First-principles data

r2SCAN predicts that monoclinic Au3Pd4Hf2 in C2/m has a nearest neighbours (Pd–Au) of 2.81 Å, a nearest neighbours (Hf–Pd) of 2.82 Å and a nearest neighbours (Au–Au) of 2.84 Å.
r²SCAN+rVV10 gives monoclinic CuTlSbBr6 in C2 a nearest neighbours (Cu–Br) of 2.44 Å, a nearest neighbours (Sb–Br) of 2.68 Å and a nearest neighbours (Tl–Br) of 3.19 Å.
r²SCAN+rVV10 gives tetragonal Ag2Cs3Br2Cl3 in I4/mmm a nearest neighbours (Ag–Cl) of 2.50 Å, a nearest neighbours (Ag–Br) of 2.77 Å and a nearest neighbours (Cs–Cl) of 3.28 Å.
r2SCAN predicts that orthorhombic Pd3TiZr2 in Cmmm has a nearest neighbours (Ti–Pd) of 2.59 Å and a nearest neighbours (Zr–Pd) of 2.82 Å.